[LDA] rhombohedral SrCaTe₂ in R-3m: unit-cell volume (hexagonal axes) = 389.7 Å³, number of formula units Z = 3, volume per atom = 32.48 Å³
[r2SCAN+rVV10] hexagonal As₄S₃ in P6₃mc: unit cell volume = 432.3 Å³, number of formula units Z = 2
[r2SCAN] cubic AuSb in Fm-3m: unit-cell volume = 185.2 Å³, number of atoms in the cell = 8
[PET-OMat-S+D3(BJ) (machine-learned potential)] cubic AuAl₅S₈ in F-43m: cell volume = 1015 Å³, number of atoms in the cell = 56, volume per atom = 18.12 Å³
[r2SCAN+rVV10] rhombohedral TlSmS₂ in R-3m: cell volume V (hexagonal axes) = 322.1 Å³, number of formula units Z = 3
[PBEsol] NbO2 in I41/a: cell volume V (48 atoms) = 552.0 Å³
[HSE06] marcasite-type RuN₂: unit-cell volume = 52.84 Å³, number of formula units Z = 2
[PBEsol] orthorhombic BeZn₃Te₂S₂ in Cmm2: volume of the conventional unit cell (Z = 2) = 350.8 Å³
[r2SCAN] stannite Cu2ZnGeSe4 in I-42m: unit-cell volume = 348.2 Å³, number of formula units Z = 2
[PBE+U] monoclinic AgNiTi₂F₁₁ in C2/m: conventional cell volume (Z = 2) = 405.3 Å³
[PBE] tetragonal SrCaCd₂O₄ in P4/mmm: unit cell volume (8 atoms) = 125.5 Å³
[PBEsol] tetragonal KLiH₂O₂ in P-4m2: unit cell volume = 67.57 Å³, number of formula units Z = 1, volume per atom = 11.26 Å³
[r2SCAN] Zn2Ga12Al5 in C2/m: unit cell volume = 668.0 Å³, number of atoms in the cell = 38, volume per atom = 17.58 Å³
[r2SCAN] rhombohedral Ba₂Pd₆GaAl in R-3m: unit cell volume (hexagonal axes, 30 atoms) = 656.7 Å³, volume per atom = 21.89 Å³
[r2SCAN+rVV10] monoclinic La₂NiSnS₆ in P2₁/c: unit cell volume = 421.6 Å³, number of formula units Z = 2
[HSE06] Al3Ga3S6TeSe2 in Cm: volume of the conventional unit cell (30 atoms) = 714.2 Å³
[HISS] chalcopyrite ZnGeSb₂ in I-42d: cell volume V = 449.5 Å³, number of atoms in the cell = 16
[rev-vdW-DF2] wurtzite BeS in P6₃mc: conventional cell volume (Z = 2) = 57.65 Å³
[r2SCAN] tetragonal Y₃In in I4/mmm: volume of the conventional unit cell = 463.7 Å³, number of formula units Z = 4
[PBEsol] cubic SrAlO₃ in Pm-3m: volume of the conventional unit cell = 54.50 Å³, number of formula units Z = 1, volume per atom = 10.90 Å³
[PBE] orthorhombic MgCo₂O₄ in Pmmn: unit-cell volume = 273.9 Å³, number of atoms in the cell = 28
[PET-MAD-S 1.6 (machine-learned potential)] rhombohedral CsNa₂BiF₆ in R3: unit cell volume (hexagonal axes) = 513.8 Å³, number of formula units Z = 3
[r2SCAN] trigonal K₂SrIn₃B₄SbN₄ in P3m1: cell volume V = 341.4 Å³, number of atoms in the cell = 15, volume per atom = 22.76 Å³
[GFN1-xTB (tight binding)] tetragonal GeBi₂Te₄ in I-4m2: unit cell volume (Z = 2) = 409.5 Å³
[HSE06] rhombohedral Cs₄Na₄Tl₄Bi₃Sb in R3m: unit-cell volume (hexagonal axes, Z = 3) = 1997 Å³, volume per atom = 41.60 Å³
[PBEsol] trigonal Na₂ThP₂ in P-3m1: volume of the unit cell = 120.1 Å³, number of atoms in the cell = 5
[PBEsol] trigonal MgLaCuP₂ in P3m1: unit cell volume = 99.96 Å³, number of atoms in the cell = 5
[r2SCAN+D3] cubic Pd₂TiIn in Fm-3m: cell volume V (Z = 4) = 257.8 Å³
[HSE06] orthorhombic K₂Cu₂GeS₄ in C222: unit cell volume (Z = 2) = 393.1 Å³
[r2SCAN+U] tetragonal Cs₆V₂Br₅F₇ in P4/mmm: volume of the conventional unit cell = 534.6 Å³, number of atoms in the cell = 20
[PBEsol] monoclinic Ca₂ThN₄ in C2/m: volume of the conventional unit cell (Z = 2) = 204.7 Å³
[r2SCAN] tetragonal VNi₁₄Si in P4/mmm: volume of the unit cell = 169.4 Å³, number of formula units Z = 1